Calculations on PbCr2TeO8 (Cmmm) (temperature: 300, mass of: Pb, mass: 118.7) with Boltzmann equation in r2SCAN+U, with Pb's mass set to 118.7 (remark: without scattering by spins) yield a mean lattice thermal conductivity at 300 K by the Boltzmann equation in r2SCAN+U, with one element's mass changed of 23.39 W/(m K), a lattice thermal conductivity in its best direction at 300 K by the Boltzmann equation in r2SCAN+U, with one element's mass changed of 27.14 W/(m K), a lattice thermal conductivity in its worst direction at 300 K by the Boltzmann equation in r2SCAN+U, with one element's mass changed of 19.71 W/(m K), a ratio of the best direction's lattice thermal conductivity to the worst's at 300 K by the Boltzmann equation in r2SCAN+U, with one element's mass changed of 1.38, a mean lattice thermal conductivity with one isotope of each element at 300 K by the Boltzmann equation in r2SCAN+U, with one element's mass changed of 23.71 W/(m K) and a lattice thermal conductivity along a at 300 K by the Boltzmann equation in r2SCAN+U, with one element's mass changed of 23.31 W/(m K).